DFT results

Compound  Space group  Case  Method  Surface energy per unit area [J m⁻²]
(110)-oriented ZnTa2N4 surface  No. 227  half a plane of N termination above half a plane of Ta, half a plane of N and ZnTaN2  r2SCAN meta-GGA  2.07